First-principles data

Crystal	Symmetry	Method	Result
Y2HfNi9	R-3m	r2SCAN	energy above hull 74 meV/atom; cohesive energy 5.03 eV/atom; states at Fermi level 0.85 per eV per atom; unenhanced Sommerfeld coefficient 23.9 mJ/(mol K²); density 8.97 g/cm³; formation energy with spin-orbit coupling -0.325 eV/atom
Ir2ZnSi	P4/mmm	r2SCAN	energy above hull 45 meV/atom; cohesive energy 5.59 eV/atom; states at Fermi level 0.32 per eV per atom; unenhanced Sommerfeld coefficient 3.04 mJ/(mol K²); density 14.87 g/cm³; formation energy with spin-orbit coupling -0.467 eV/atom
ZrCd	P4/nmm	r2SCAN	energy above hull 10 meV/atom; cohesive energy 3.51 eV/atom; states at Fermi level 0.70 per eV per atom; unenhanced Sommerfeld coefficient 3.30 mJ/(mol K²); density 7.75 g/cm³
Ba2MgFeO6	Fm-3m	r²SCAN+U	energy above hull 100 meV/atom; states at Fermi level 0.45 per eV per atom; unenhanced Sommerfeld coefficient 10.6 mJ/(mol K²); density 5.90 g/cm³
Zn₅CuY₆	Immm	r2SCAN	energy above hull 7 meV/atom; cohesive energy 3.35 eV/atom; states at Fermi level 0.82 per eV per atom; unenhanced Sommerfeld coefficient 23.0 mJ/(mol K²); density 5.72 g/cm³
FeMnY₂Cl₂	P3m1	r²SCAN+rVV10	energy above hull 88 meV/atom; cohesive energy 4.46 eV/atom; states at Fermi level 0.24 per eV per atom; unenhanced Sommerfeld coefficient 3.42 mJ/(mol K²); density 4.45 g/cm³
PdTiZr	Amm2	r2SCAN	energy above hull 49 meV/atom; cohesive energy 5.25 eV/atom; states at Fermi level 1.12 per eV per atom; unenhanced Sommerfeld coefficient 7.89 mJ/(mol K²); density 7.52 g/cm³
ZnPt₃Ta₂	P4/mmm	r2SCAN	energy above hull 1 meV/atom; cohesive energy 6.43 eV/atom; states at Fermi level 0.41 per eV per atom; unenhanced Sommerfeld coefficient 5.82 mJ/(mol K²); density 18.11 g/cm³; formation energy with spin-orbit coupling -0.680 eV/atom
Ga₃ZnSr₃	C2/m	r2SCAN	energy above hull 33 meV/atom; cohesive energy 2.63 eV/atom; states at Fermi level 0.64 per eV per atom; unenhanced Sommerfeld coefficient 10.57 mJ/(mol K²); density 4.60 g/cm³
Y2Pd5Pt	Pbam	r2SCAN	energy above hull 2 meV/atom; cohesive energy 5.22 eV/atom; states at Fermi level 0.47 per eV per atom; unenhanced Sommerfeld coefficient 8.88 mJ/(mol K²); density 10.93 g/cm³; formation energy with spin-orbit coupling -0.902 eV/atom
Ta3Nb2W4	C2/m	r2SCAN	energy above hull 20 meV/atom; cohesive energy 7.69 eV/atom; states at Fermi level 0.75 per eV per atom; unenhanced Sommerfeld coefficient 15.93 mJ/(mol K²); density 15.96 g/cm³; formation energy with spin-orbit coupling -0.065 eV/atom
Ni₂Co₇Y₃	R-3m	r2SCAN	energy above hull 53 meV/atom; cohesive energy 4.69 eV/atom; states at Fermi level 0.87 per eV per atom; unenhanced Sommerfeld coefficient 24.6 mJ/(mol K²); density 7.61 g/cm³